formula  space group  system  functional  remark  result
ordered AlSb0.125As0.875  F-43m  mobile electrons  r²SCAN+SOC  -  largest ratio of power factor to scattering time at 300 K with a thermopower of at least 100 μV/K in magnitude 2.0 ×10¹⁰ W/(m K² s); largest ratio of power factor to scattering time at 600 K with a thermopower of at least 100 μV/K in magnitude 11 ×10¹⁰ W/(m K² s); largest ratio of power factor to scattering time at 900 K with a thermopower of at least 100 μV/K in magnitude 39 ×10¹⁰ W/(m K² s)
TiPt5P  P4/mmm  -  HSE06  without LO-TO splitting  top zone-centre optical mode 354 cm-1
C3H12AlN  R3m  -  rVV10  doubtful  harmonic mean of the directional hole effective masses 3.197 m_0
TiTaAl  P63/mmc  -  r2SCAN  -  centroid of the Ti-projected phonon DOS 239 cm-1; centroid of the Ta-projected phonon DOS 131 cm-1; centroid of the Al-projected phonon DOS 303 cm-1
RuAg2CsBr8  P-1  -  r²SCAN+rVV10  -  DOS at the Fermi level 0.35 per eV per atom
La3Ir2Pt2Ge4  Immm  -  r2SCAN  -  mean atoms-in-molecules (AIM) charge on La 1.64 e; mean atoms-in-molecules (AIM) charge on Ir -0.88 e; mean atoms-in-molecules (AIM) charge on Pt -1.32 e; mean atoms-in-molecules (AIM) charge on Ge -0.13 e
NpFr2Cl6  Fm-3m  -  r²SCAN+U  -  magnetic moment 0.3 μB per atom
ZrBaF6  Fm-3m  -  r2SCAN  -  magnetic moment 0.0 μB per atom
Ag  R-3m  -  r2SCAN  -  smallest silver–silver separation d_min 2.90 Å
ThGa2  I41/amd  -  r²SCAN+SOC  The undoped crystal's own electrons and holes change the coefficient by 10 μV/K or more up to 10²⁰ per cm³ at 300 K, up to 10²⁰ at 600 K and up to 10²¹ at 900 K, and the second set's often at heavier doping and lower temperature too. Those values hang on the overlap, and on giving electrons and holes the same relaxation time. r2SCAN can close a real gap. HSE06 gives these bands no gap  n_i(300 K) 7.5e+19 cm⁻³; n_i(600 K) 1.9e+20 cm⁻³; n_i(900 K) 3.5e+20 cm⁻³
CuScSi  P-62m  neutral v_Cu, in the copper-rich limit  r2SCAN  -  defect formation energy (no ionic relaxation) 1.83 eV; Δμ_tot 0.0 Bohr magnetons
VPb2OF6  C2/c  -  r²SCAN+U shifted to the HSE06 gap  -  threshold energy for direct absorption of 1 per micrometer 5.62 eV; calculated onset energy in excess of the band gap E_g 1.66 eV; threshold energy for direct absorption of 10 per micrometer 5.86 eV; α_dir(589 nm) 0.00 per μm; limiting efficiency of a 0.5-micrometre-thick solar cell based on the direct absorption spectrum 0.0 %
Rh5MgSc6  Immm  -  r2SCAN  metallic, and in good metals electrons carry most of the heat  B/G ratio 2.50; P-wave velocity V_P 5.46 km s⁻¹; transverse sound velocity 2.79 km s⁻¹; average sound velocity 3.13 km s⁻¹; Debye temperature θ_D 360 K; κ_ph,min 0.92 W/(m K)
NpZn2TlBr8  R-3  -  r²SCAN+rVV10  -  shortest Zn–Br bond length 2.32 Å; shortest Np–Br bond length 2.90 Å; shortest Tl–Br bond length 3.77 Å
ordered Hg0.75Cd0.25Te  Pmn21  -  HSE06  -  calculated lowest direct bandgap 0.38 eV; calculated SOC-corrected band gap 0.08 eV; calculated E_g^dir (with SOC) 0.08 eV
Ir5MgY2B2  P4/mbm  -  r2SCAN  -  volume per atom 15 Å3/atom
Mo4WMg5Sr10O30  P-1  -  r2SCAN  -  formation energy from the elements -2.9 eV per atom
CsCrUO6(OH)·H2O  P21/c  -  r2SCAN  -  hull distance 0.0 meV/atom; crystal binding energy relative to isolated atoms 4.90 eV per atom; crystallographic density D_x 4.29 g/cm³; formation enthalpy with spin-orbit coupling -2.095 eV per atom
In0.8125Al0.125Ga0.0625Sb/In0.9375Al0.0625As0.3125Sb0.6875 interface on a (001) In0.75Ga0.25Sb substrate  -  -  HSE06+SOC  a layer has next to no gap  conduction-band offset (In0.9375Al0.0625As0.3125Sb0.6875 minus In0.8125Al0.125Ga0.0625Sb) -0.390 eV; valence-band offset (In0.8125Al0.125Ga0.0625Sb minus In0.9375Al0.0625As0.3125Sb0.6875) 0.073 eV; calculated band gap of In0.8125Al0.125Ga0.0625Sb 0.301 eV; calculated band gap of In0.9375Al0.0625As0.3125Sb0.6875 -0.016 eV
InY2LaN  P4/mmm  -  r2SCAN  -  spectral width of the indefinite-permittivity range 0.00 eV; average interband ε₂ between 800 and 2500 nm 13
IrCo4Ta  F-43m  -  r2SCAN  -  R at λ = 450 nm 55 %; R at λ = 550 nm 56 %; R at λ = 633 nm 54 %; R at λ = 650 nm 55 %
NiH3  Pm-3m  -  MACE-MPA-0 (machine-learned potential)  -  G_Hill 89.26 GPa; E_VRH 232.3 GPa; stiffness matrix element C11 324.6 GPa; stiffness matrix element C12 130.3 GPa; stiffness matrix element C44 84.35 GPa; Poisson's ratio from the Hill-averaged bulk and shear moduli 0.301
AlGaZn2Sr  Imm2  -  r2SCAN  -  real part of the dielectric function at 633 nm 5.9; imaginary part of the dielectric function at 633 nm 18
Ru3Mn  P63/mmc  -  r2SCAN  -  volume per atom 13 Å3/atom
Pt2BaSb2  P21/m  -  r2SCAN  -  worst-axis ρ_0λ 52.9 ×10⁻¹⁶ Ω m²
AuPtCa2  Amm2  -  BEEF-vdW  -  formation energy from the elements -0.9 eV per atom
Ga2RhNiCo2Mn2  P-4m2  -  r2SCAN  -  K_0 178 GPa
AlCd2AgS4  I-42m  v_Al  r²SCAN with HSE06 band edges  further charges may be stable  N_unpaired (q = -3) 0.00
NiSe  P4/nmm  -  r²SCAN with spin-orbit coupling, self-consistent  -  self-consistent r2SCAN magnetocrystalline anisotropy constant K -0.76 MJ/m³; magnetocrystalline anisotropy energy per magnetic site in r2SCAN with self-consistent spin-orbit coupling -0.168 meV
AlPd6Sc2  R-3m  -  r2SCAN  -  worst-axis ρ_0λ 23.3 ×10⁻¹⁶ Ω m²
Cu2SrF6  C2/m  -  r2SCAN  -  44 component of the elastic stiffness tensor in Voigt notation 36.6 GPa; 55 component of the elastic stiffness tensor in Voigt notation 33.5 GPa; 66 component of the elastic stiffness tensor in Voigt notation 9.8 GPa; 15 component of the elastic stiffness tensor in Voigt notation 9.8 GPa; 25 component of the elastic stiffness tensor in Voigt notation -15.5 GPa; 35 component of the elastic stiffness tensor in Voigt notation 5.5 GPa
PbAgNd  P63mc  -  HSE06  -  Seebeck coefficient at zero doping and 300 K with 1/τ(E) ∝ DOS(E) 22 μV K⁻¹; Seebeck coefficient at zero doping and 600 K with 1/τ(E) ∝ DOS(E) 53 μV K⁻¹; Seebeck coefficient at zero doping and 900 K with 1/τ(E) ∝ DOS(E) 54 μV K⁻¹